Simulation summary

| crystal | symmetry | system | functional | result |
|---|---|---|---|---|
| C$_{3}$Hf$_{4}$O | #65 | - | PET-OMAD-S (machine-learned potential) | lowest optical-branch frequency at the BZ center (negative for an imaginary mode) 125.3 1/cm |
| ZrTiSe4Br4 | C2 | on the lattice of ZrTiS4Br4 | r2SCAN+D3(BJ) | lowest optical-branch frequency at the BZ center (negative for an imaginary mode) 60.86 1/cm |
| Zn-Ag-Zr-Bi compound ZnAg$_{3}$Zr$_{4}$Bi$_{4}$ | #107 | constrained to the Mg$_{3}$ZnZr$_{4}$Bi$_{4}$ lattice | r2SCAN | lowest optical-branch frequency at the BZ center (negative for an imaginary mode) 54.41 1/cm |
| AgInSnTe$_{3}$Se | P1, no. 1 | - | r2SCAN | lowest optical-branch frequency at the BZ center (negative for an imaginary mode) 39.96 1/cm |
| Ti-Pt-Pd-Zn compound TiPtPdZn | #119 | - | PET-OMat-S (machine-learned potential) | lowest optical-branch frequency at the BZ center (negative for an imaginary mode) 104.2 1/cm |
| O$_{3}$Te | #167 | - | r2SCAN | lowest optical-branch frequency at the BZ center (negative for an imaginary mode) 228.8 1/cm; directionally averaged lattice thermal conductivity κ$_{L}$ at 300 K 60.39 W/(m K); basal-plane (⊥ c) lattice thermal conductivity at T = 300 K 51.39 W/(m K); c-axis lattice thermal conductivity at 300 K 78.38 W/(m K); direction-averaged lattice contribution to the thermal conductivity at 300 K with every element isotopically pure 62.72 W/(m K) |
| NOZr$_{3}$ | #148 | - | MACE-MPA-0 (machine-learned potential) | lowest optical-branch frequency at the BZ center (negative for an imaginary mode) 129.6 1/cm |
| Al$_{3}$GaIn$_{2}$Sr$_{2}$Zn$_{2}$ | #5 | constrained to the Sr$_{2}$Zn$_{2}$In$_{2}$Cd$_{3}$Ga lattice | PET-OMat-S (machine-learned potential) | lowest optical-branch frequency at the BZ center (negative for an imaginary mode) 50.26 1/cm |
| KN$_{2}$P | #227 | - | r2SCAN | lowest optical-branch frequency at the BZ center (negative for an imaginary mode) -218.7 1/cm |
| GeSn$_{2}$ | #156 | uniaxial strain ε = +1.5% along [0001] | PBEsol | lowest optical-branch frequency at the BZ center (negative for an imaginary mode) 24.77 1/cm |
| SrAg5 | P6/mmm | +3% biaxial strain in the (11-20) plane | HSE06 | lowest optical-branch frequency at the BZ center (negative for an imaginary mode) 43.01 1/cm |
| BGa$_{2}$InSb$_{4}$ | #6 | under biaxial strain of +2% in the (001) plane | PBEsol | lowest optical-branch frequency at the BZ center (negative for an imaginary mode) 33.67 1/cm |
| HgSTe$_{3}$Zn$_{3}$ | #160 | - | Stillinger-Weber (force field) | lowest optical-branch frequency at the BZ center (negative for an imaginary mode) 35.21 1/cm |
| indium gallium scandium antimonide InGa$_{5}$ScSb$_{7}$ | #160 | - | PET-MAD-S 1.6 (machine-learned potential) | lowest optical-branch frequency at the BZ center (negative for an imaginary mode) 11.84 1/cm |
| MoSi2-type PdTi$_{2}$ | #139 | under biaxial strain of -1.5% in the (110) plane | PET-MAD-S 1.6 (machine-learned potential) | lowest optical-branch frequency at the BZ center (negative for an imaginary mode) 163.3 1/cm |
| alpha-B | #166 | - | r2SCAN | lowest optical-branch frequency at the BZ center (negative for an imaginary mode) 487.1 1/cm |